Ca2RuH6 in Fm-3m
functional: PBEsol
cell volume (36 atoms): 361.2 Å³

GaSiP in R3m
functional: PET-OMAD-S (machine-learned potential)
cell volume (hexagonal axes, 18 atoms): 361.1 Å³